BeKB$_{3}$O$_{6}$ in C222$_{1}$ by HSE06 hybrid DFT => theoretical E$_{g}$ (direct) 6.94 eV
Li$_{3}$BS$_{3}$ (lithium orthothioborate) in Pnma, Vac$_{\mathrm{Li}}$ defect, Wyckoff 8d, x = 0.17, y = 0.51, z = 0.6 by r2SCAN with HSE06 band edges (remark: further charges may be stable) => transition level ε(0/−) measured from the VBM 1.40 eV, transition level ε(0/−) measured down from the CBM 2.73 eV